Simulation summary

[MACE-MPA-0 (machine-learned potential)] rock-salt cadmium(II) sulfide in Fm-3m: volume of the unit cell (Z = 4) = 166.9 Å³
[DFT-r2SCAN] Ga5Al7O18 in P1: volume of the unit cell = 269.1 Å³, number of formula units Z = 1, volume per atom = 8.970 Å³
[r2SCAN+rVV10] Rb2ZnPH in P21/m: volume of the unit cell (10 atoms) = 263.9 Å³
[vdW-DF3-opt2] PdGe (palladium monogermanide) in P213: volume of the unit cell (Z = 4) = 126.9 Å³
[SOGGA] Hg2Cd3S4Te in R3m: volume of the unit cell (hexagonal axes, 30 atoms) = 792.7 Å³
[DFT-HSE06] Ca3PN3 in P4/mmm: volume of the unit cell = 108.3 Å³, number of formula units Z = 1
[r2SCAN+rVV10] La3O3Se in C2/m: volume of the unit cell (Z = 4) = 590.5 Å³
[DFT-r2SCAN] LiScBe2Ge2 in P63/mmc: volume of the unit cell (Z = 2) = 173.3 Å³